Simulation summary

| compound | functional | remark | hole barrier from the first layer into the second layer [eV] |
|---|---|---|---|
| junction between GaN and Al$_{0.6875}$Ga$_{0.3125}$N, strained to GaN (0001) | HSE06 with spin–orbit coupling | this method failed a lab check: barrier for holes | 0.412 |
| junction between β-Al$_{1.5}$In$_{0.25}$Ga$_{0.25}$O$_{3}$ and β-Al$_{1.25}$Ga$_{0.75}$O$_{3}$, strained to β-Al$_{1.5}$In$_{0.25}$Ga$_{0.25}$O$_{3}$ (010) | a dielectric-dependent hybrid with spin–orbit coupling | this method failed a lab check: barrier for holes | -0.128 |